DFT results

r2SCAN+rVV10 gives triclinic C19H12O2S in P-1, No. 2 a conduction-band density-of-states effective mass of 7.3 m_e, an effective conduction band density of states (300 K) of 5e+20 cm⁻³, a ΔE to next CB of 0.21 eV, an effective mass of holes of 2.5 m_e, a hole density-of-states effective mass of 4.4 m_e and an effective DOS N_v (T = 300 K) of 2.3e+20 cm⁻³.
r2SCAN+U predicts that rhombohedral F8K3Na3Ni in R-3m, No. 166 has a conduction-band density-of-states effective mass of 5.6 m_e, an effective conduction band density of states (300 K) of 3.4e+20 cm⁻³, a splitting between the lowest CB and the next like-spin CB of 0.06 eV, a spin splitting between the conduction band edges of 0.01 eV, a hole density-of-states effective mass of 28 m_e and an effective DOS N_v (T = 300 K) of 3.6e+21 cm⁻³.